First-principles data

Formula	Symmetry	Case	measured	Theory	Result
silicon diphosphide (SiP2)	No. 121	-	-	r2SCAN+rVV10	mass density 2.73 g/cc; cohesive energy 4.00 eV/atom; Fermi-level density of states 0.227 per eV per atom
SnB2O3F2	P31m	-	-	r2SCAN+rVV10	mass density 4.60 g/cc; ΔE vs. competing phases -32 meV per atom; cohesive energy 5.87 eV/atom
KMnFeF6	No. 216	-	-	PBE	mass density 3.27 g/cc; ΔE vs. competing phases -15 meV per atom; cohesive energy 4.29 eV/atom
MnSbO4	No. 109	-	-	r2SCAN+rVV10	mass density 6.11 g/cc; cohesive energy 4.79 eV/atom; Fermi-level density of states 0.125 per eV per atom
LiWS2	No. 2	-	-	r2SCAN	mass density 6.78 g/cc; ΔE vs. competing phases 106 meV per atom; cohesive energy 4.83 eV/atom
LiCeOsSi2	No. 129	-	-	r2SCAN	mass density 7.25 g/cc; ΔE vs. competing phases 4 meV per atom; cohesive energy 5.25 eV/atom; Fermi-level density of states 0.36 per eV per atom
CaTa3Mo2N4	No. 11	-	-	PBE	mass density 11.21 g/cc; ΔE vs. competing phases 61 meV per atom; cohesive energy 6.89 eV/atom; Fermi-level density of states 0.33 per eV per atom
magnesium orthotellurate (Mg3TeO6)	No. 146	-	Mg3TeO6 (R-3): density = 4.45 g/cm³ (single crystal, X-ray density, X-ray diffraction)	r2SCAN	mass density 4.65 g/cc; ΔE vs. competing phases 10 meV per atom; cohesive energy 4.77 eV/atom
Ca2CSb	No. 139	-	-	r2SCAN	mass density 3.41 g/cc; ΔE vs. competing phases 24 meV per atom; cohesive energy 4.41 eV/atom
BNH2	R3m	-	BNH2 (tetragonal, P41212): density = 1.115 g/cm³ (115 K, calculated from lattice parameters)	r2SCAN+rVV10	mass density 1.73 g/cc; ΔE vs. competing phases 47 meV per atom; cohesive energy 4.60 eV/atom
Lu2TlPb2	No. 139	spin polarisation off	-	r2SCAN	mass density 11.63 g/cc; cohesive energy 3.50 eV/atom; Fermi-level density of states 0.684 per eV per atom
NbRe2Si	Fm-3m	-	-	r2SCAN	mass density 13.92 g/cc; cohesive energy 6.76 eV/atom; Fermi-level density of states 0.42 per eV per atom